Computed values

Sr<sub>2</sub>NbO<sub>3</sub>N (Cmcm, No. 63)
functional: r²SCAN+SOC
remark: The undoped crystal's own electrons and holes change the coefficient by 10 μV/K or more up to 10¹⁸ per cm³ at 900 K, and the second set's often at heavier doping and lower temperature too. Those values hang on the gap, and on giving electrons and holes the same relaxation time. r2SCAN usually makes a gap too narrow. HSE06 gives these bands a gap of 1.52 eV
undoped carriers of each sign (600 K): 8.1e+15 per cm³
undoped carriers of each sign (900 K): 2.9e+17 per cm³

Sr<sub>4</sub>BiAsO (I4mm, No. 107)
functional: HSE06+SOC
undoped carriers of each sign (600 K): 1.8e+14 per cm³
undoped carriers of each sign (900 K): 1.9e+16 per cm³

Sr<sub>5</sub>Sb<sub>3</sub>F (I4/mcm, No. 140)
functional: HSE06+SOC
undoped carriers of each sign (600 K): 2.9e+15 per cm³
undoped carriers of each sign (900 K): 1.5e+17 per cm³

palladium diphosphide (PdP<sub>2</sub>) (C2/c, No. 15)
functional: r²SCAN+SOC
remark: The undoped crystal's own electrons and holes change the coefficient by 10 μV/K or more up to 10¹⁸ per cm³ at 600 K and up to 10¹⁹ at 900 K, and the second set's often at heavier doping and lower temperature too. Those values, of which some even have their sign reversed, hang on the gap, and on giving electrons and holes the same relaxation time. r2SCAN usually makes a gap too narrow. HSE06 gives these bands a gap of 0.99 eV
undoped carriers of each sign (300 K): 7.3e+14 per cm³
undoped carriers of each sign (600 K): 5.2e+17 per cm³
undoped carriers of each sign (900 K): 6.7e+18 per cm³

Ag2SnTeSe2 (Cmc21)
functional: r²SCAN+SOC
remark: The undoped crystal's own electrons and holes change the coefficient by 10 μV/K or more up to 10¹⁸ per cm³ at 300 K, up to 10¹⁹ at 600 K and up to 10²⁰ at 900 K, and the second set's often at heavier doping and lower temperature too. Those values, of which some even have their sign reversed, hang on the gap, and on giving electrons and holes the same relaxation time. r2SCAN usually makes a gap too narrow. HSE06 gives these bands a gap of 0.63 eV
undoped carriers of each sign (300 K): 6.3e+16 per cm³
undoped carriers of each sign (600 K): 1.3e+18 per cm³
undoped carriers of each sign (900 K): 5.6e+18 per cm³

Ag<sub>2</sub>HgSnS<sub>4</sub> (Pmn2<sub>1</sub>, No. 31)
functional: r²SCAN+SOC
remark: The undoped crystal's own electrons and holes change the coefficient by 10 μV/K or more up to 10¹⁹ per cm³ at 600 K and up to 10¹⁹ at 900 K, and the second set's often at heavier doping and lower temperature too. Those values, of which some even have their sign reversed, hang on the gap, and on giving electrons and holes the same relaxation time. r2SCAN usually makes a gap too narrow. HSE06 gives these bands a gap of 1.04 eV
undoped carriers of each sign (300 K): 3.1e+15 per cm³
undoped carriers of each sign (600 K): 4.1e+17 per cm³
undoped carriers of each sign (900 K): 2.9e+18 per cm³

diantimony trisulfide (Sb<sub>2</sub>S<sub>3</sub>) (R-3m, No. 166)
functional: r²SCAN+SOC
remark: The undoped crystal's own electrons and holes change the coefficient by 10 μV/K or more up to 10¹⁸ per cm³ at 600 K and up to 10¹⁹ at 900 K, and the second set's often at heavier doping and lower temperature too. Those values hang on the gap, and on giving electrons and holes the same relaxation time. r2SCAN usually makes a gap too narrow. HSE06 gives these bands a gap of 0.70 eV
undoped carriers of each sign (300 K): 9.7e+14 per cm³
undoped carriers of each sign (600 K): 3.9e+17 per cm³
undoped carriers of each sign (900 K): 4.3e+18 per cm³

TlNbOBr<sub>4</sub> (C2, No. 5)
functional: HSE06+SOC
undoped carriers of each sign (900 K): 3.5e+15 per cm³

hexagonal titanium diboride
functional: r²SCAN+SOC
remark: The undoped crystal's own electrons and holes change the coefficient by 10 μV/K or more up to 10²¹ per cm³ at 300 K, up to 10²¹ at 600 K and up to 10²¹ at 900 K, and the second set's often at heavier doping and lower temperature too. Those values, of which some even have their sign reversed, hang on the overlap, and on giving electrons and holes the same relaxation time. r2SCAN can close a real gap
undoped carriers of each sign (300 K): 1e+21 per cm³
undoped carriers of each sign (600 K): 1.1e+21 per cm³
undoped carriers of each sign (900 K): 1.2e+21 per cm³

CaGa<sub>2</sub>As<sub>2</sub> (P6<sub>3</sub>/mmc, No. 194)
functional: HSE06+SOC
undoped carriers of each sign (300 K): 5.1e+14 per cm³
undoped carriers of each sign (600 K): 1.5e+17 per cm³
undoped carriers of each sign (900 K): 1.5e+18 per cm³

In3SbS6 (P21/m)
functional: r²SCAN+SOC
undoped carriers of each sign (900 K): 4.1e+15 per cm³

AgCuHgSiSe4 (I-4)
functional: HSE06+SOC
undoped carriers of each sign (600 K): 7e+15 per cm³
undoped carriers of each sign (900 K): 2.2e+17 per cm³

Sr2ZnN2 (I4/mmm)
functional: HSE06+SOC
undoped carriers of each sign (900 K): 4.8e+15 per cm³

gallium(III) antimonide-I
functional: HSE06+SOC
undoped carriers of each sign (600 K): 1.3e+16 per cm³
undoped carriers of each sign (900 K): 3.1e+17 per cm³

ordered Ba<sub>0.8</sub>Sr<sub>0.2</sub>SnO<sub>3</sub> (P4/mmm, No. 123)
functional: r²SCAN+SOC
undoped carriers of each sign (900 K): 3.7e+15 per cm³

NaZn<sub>4</sub>As<sub>3</sub> (R-3m, No. 166)
functional: r²SCAN+SOC
remark: The undoped crystal's own electrons and holes change the coefficient by 10 μV/K or more up to 10¹⁹ per cm³ at 600 K and up to 10²⁰ at 900 K, and the second set's often at heavier doping and lower temperature too. Those values, of which some even have their sign reversed, hang on the gap, and on giving electrons and holes the same relaxation time. r2SCAN usually makes a gap too narrow. HSE06 gives these bands a gap of 0.66 eV
undoped carriers of each sign (300 K): 3.8e+16 per cm³
undoped carriers of each sign (600 K): 2.6e+18 per cm³
undoped carriers of each sign (900 K): 1.4e+19 per cm³

CuNbS3 (Pnma)
functional: r²SCAN+SOC
remark: The undoped crystal's own electrons and holes change the coefficient by 10 μV/K or more up to 10¹⁹ per cm³ at 600 K and up to 10²⁰ at 900 K, and the second set's often at heavier doping and lower temperature too. Those values hang on the gap, and on giving electrons and holes the same relaxation time. r2SCAN usually makes a gap too narrow
undoped carriers of each sign (300 K): 6.7e+15 per cm³
undoped carriers of each sign (600 K): 2.6e+18 per cm³
undoped carriers of each sign (900 K): 2.5e+19 per cm³

rock-salt HfC (Fm-3m)
functional: r²SCAN+SOC
remark: The undoped crystal's own electrons and holes change the coefficient by 10 μV/K or more up to 10²¹ per cm³ at 300 K, up to 10²¹ at 600 K and up to 10²¹ at 900 K, and the second set's often at heavier doping and lower temperature too. Those values, of which some even have their sign reversed, hang on the overlap, and on giving electrons and holes the same relaxation time. r2SCAN can close a real gap. HSE06 gives these bands no gap
undoped carriers of each sign (300 K): 1.2e+21 per cm³
undoped carriers of each sign (600 K): 1.3e+21 per cm³
undoped carriers of each sign (900 K): 1.3e+21 per cm³

NaCdSb (Pnma)
functional: r²SCAN+SOC
remark: The undoped crystal's own electrons and holes change the coefficient by 10 μV/K or more up to 10¹⁸ per cm³ at 300 K, up to 10¹⁹ at 600 K and up to 10²⁰ at 900 K, and the second set's often at heavier doping and lower temperature too. Those values, of which some even have their sign reversed, hang on the gap, and on giving electrons and holes the same relaxation time. r2SCAN usually makes a gap too narrow. HSE06 gives these bands a gap of 0.43 eV
undoped carriers of each sign (300 K): 6e+16 per cm³
undoped carriers of each sign (600 K): 2.1e+18 per cm³
undoped carriers of each sign (900 K): 9.8e+18 per cm³

AgInTeSe (I212121)
functional: r²SCAN+SOC
remark: The undoped crystal's own electrons and holes change the coefficient by 10 μV/K or more up to 10¹⁸ per cm³ at 600 K and up to 10¹⁹ at 900 K, and the second set's often at heavier doping and lower temperature too. Those values, of which some even have their sign reversed, hang on the gap, and on giving electrons and holes the same relaxation time. r2SCAN usually makes a gap too narrow. HSE06 gives these bands a gap of 0.81 eV
undoped carriers of each sign (300 K): 1.7e+15 per cm³
undoped carriers of each sign (600 K): 2.3e+17 per cm³
undoped carriers of each sign (900 K): 1.7e+18 per cm³

Ca2ZnSb2 (Cmc21)
functional: HSE06+SOC
undoped carriers of each sign (300 K): 4.4e+14 per cm³
undoped carriers of each sign (600 K): 1.5e+17 per cm³
undoped carriers of each sign (900 K): 1.5e+18 per cm³

Ag<sub>2</sub>ZrTe<sub>3</sub> (C2/m, No. 12)
functional: HSE06+SOC
undoped carriers of each sign (600 K): 6.1e+16 per cm³
undoped carriers of each sign (900 K): 1.4e+18 per cm³

HfZr<sub>2</sub>N<sub>4</sub> (Cmcm, No. 63)
functional: r²SCAN+SOC
remark: The undoped crystal's own electrons and holes change the coefficient by 10 μV/K or more up to 10¹⁸ per cm³ at 300 K, up to 10¹⁹ at 600 K and up to 10²⁰ at 900 K, and the second set's often at heavier doping and lower temperature too. Those values, of which some even have their sign reversed, hang on the gap, and on giving electrons and holes the same relaxation time. r2SCAN usually makes a gap too narrow. HSE06 gives these bands a gap of 0.71 eV
undoped carriers of each sign (300 K): 1.3e+17 per cm³
undoped carriers of each sign (600 K): 5.3e+18 per cm³
undoped carriers of each sign (900 K): 2.4e+19 per cm³

LiSrN (P4<sub>2</sub>/mmc, No. 131)
functional: HSE06+SOC
undoped carriers of each sign (600 K): 7.1e+14 per cm³
undoped carriers of each sign (900 K): 5.7e+16 per cm³